{"compound": "ordered AlP₀.₅As₀.₅", "space_group": "R3m, rhombohedral", "method": "SevenNet-0 (machine-learned potential)", "energy difference ΔE with respect to the I-42d ordered configuration [meV atom⁻¹]": 2.685}